Computed values

MACE-MPA-0 (machine-learned potential) gives AgAuCl6SnSr (R3) (remark: doubtful: the cell and its end members may not have kept one structure) a mixing energy relative to Ag2SrSnCl6 and Au2SrSnCl6 in the R3 structure of -2.864 meV per atom.